PBEsol run on Ca3RhCu [Pmmn] finished: unit cell volume = 244.1 Å³, number of atoms in the cell = 10
HSE06 run on Zr4Zn3In [P4/mmm] finished: unit cell volume = 155.1 Å³, number of atoms in the cell = 8
r2SCAN run on K4Cd4W3MoTe8Cl12 [R3] finished: unit cell volume (hexagonal axes, 96 atoms) = 2744 Å³
r²SCAN+rVV10 run on LiTlHgSe2 [I-4m2] finished: unit cell volume (Z = 2) = 248.6 Å³, volume per atom = 24.86 Å³
r2SCAN run on BaHgPH [P4/nmm] finished: unit cell volume = 178.5 Å³, number of formula units Z = 2
PBEsol run on calcite LuBO3 [R-3c] finished: unit cell volume (hexagonal axes) = 337.2 Å³, number of atoms in the cell = 30
r2SCAN run on NiSb2 [Pnnm] finished: unit cell volume = 127.0 Å³, number of atoms in the cell = 6
r²SCAN+rVV10 run on Zn3BeTe4 [I-42m] finished: unit cell volume = 425.0 Å³, number of atoms in the cell = 16
r2SCAN run on Ba2Au3 [R-3m] finished: unit cell volume (hexagonal axes) = 481.4 Å³, number of atoms in the cell = 15
SevenNet-l3i5 (machine-learned potential) run on NbMo2Mn6Si3 [C2/m] finished: unit cell volume = 300.5 Å³, number of formula units Z = 2
rSCAN run on zinc blende HgS finished: unit cell volume (Z = 4) = 209.2 Å³
r²SCAN+rVV10 run on HfTiN2 [P4/mmm] finished: unit cell volume = 42.40 Å³, number of formula units Z = 1